First-principles data

Calculations on La2Ir3Al (R-3m, no. 166) with GGA-PBE yield a crystal density of 12.56 g cm⁻³, a cohesive energy of the solid of 6.44 eV per atom and a total density of states (TDOS) at EF of 0.40 per eV per atom.
With r²SCAN, we obtain for Mn4As2Se (Cmcm, no. 63) a ΔEf of -0.56 eV per atom.
Calculations on MgLa (Pm-3m) (on the lattice of MgY) with GGA-PBEsol yield a theoretical bandgap energy of 0.00 eV. As measured, unstrained MgLa (Pm-3m) has a band gap of 0 eV (a metal, no gap).
Calculations on Na6CdBr8 (Fm-3m, no. 225) (cell parameters taken from Na6CdCl8) with GGA-PBEsol yield a theoretical bandgap energy of 3.26 eV.